At the r2SCAN level, GeP7 (P21/c) shows an energy of cohesion of 3.39 eV atom⁻¹ and a density of 2.77 g cm⁻³. At the r2SCAN with HSE06 band edges level, a ScSi contact on 6H-SiC (000-1) (remark: this method failed its lab check) shows an Ec − EF at the interface of 1.60 eV and an EF − Ev at the interface of 1.31 eV.